Simulation summary

compound	space group	functional	result
LiAlHO	Cm	PET-MAD, harmonic, at constant volume, on a structure that the potential relaxed and DFT didn't	harmonic heat capacity at 298 K by a learned potential 60.4 J/(mol K)
Cr13Mn2S20	P-1	r2SCAN	energy above hull 16 meV/atom; cohesive energy 4.21 eV/atom; states at Fermi level 0.12 per eV per atom; unenhanced Sommerfeld coefficient 9.8 mJ/(mol K²); density 3.97 g/cm³